First-principles data

CrB-type nickel monoboride, germanium substituting for nickel (Ge_Ni), substituted fraction x = 1/12 | vdW-DF3-opt2 | DOS within ~0.4 eV of EF: 0.426 states/eV per atom